tetragonal Bi4KF13 in I-4, K-on-Bi antisite
functional: r2SCAN with HSE06 band edges
remark: further charges may be stable
ε(2-/1-) − E_v: 1.43 eV
E_c − ε(2-/1-): 5.17 eV

ferroelectric orthorhombic HfO2, Cr at the Hf position
functional: r2SCAN with HSE06 band edges
ε(2-/1-) − E_v: 4.43 eV
E_c − ε(2-/1-): 1.65 eV
ε(4-/2-) − E_v: 5.81 eV
E_c − ε(4-/2-): 0.27 eV